DFT results

Within DFT-r2SCAN, the S(N) defect (site 3 of 3) in rhombohedral Ti4VC2N3 in R3m, #160 (site fraction 1/12) is found to have a lattice parameter a of 3.024 angstrom, a cell length c of 37.08 angstrom, a doped-site bond distance d_avg, averaged over the 6 nearest neighbours of 2.335 angstrom and a relative change in volume per atom of 2.830 %.

Within DFT-r2SCAN, tetragonal Y2WC2 in P42/mnm, #136 is found to have a reflection dip wavelength λ_dip of 480 nm and a reflectance R(λ_dip) of 35 %.

tetragonal Sr2AlSbO6 in I4/m, #87 was studied in DFT-HSE06 (remark: without LO-TO splitting), where its highest optical phonon frequency at Γ equals 828 cm^-1.

The Va(Al) defect in orthorhombic Sr2GaAlSe5 in Cmc21, #36 was studied in r2SCAN+rVV10 with HSE06 band edges (remark: further charges may be stable), where its transition level ε(+1/+2) measured from the VBM equals 0.06 eV, its transition level ε(+1/+2) measured down from the CBM equals 2.21 eV, its transition level ε(-2/+1) measured from the VBM equals 0.99 eV, its transition level ε(-2/+1) measured down from the CBM equals 1.28 eV, its transition level ε(-3/-2) measured from the VBM equals 1.32 eV and its transition level ε(-3/-2) measured down from the CBM equals 0.94 eV.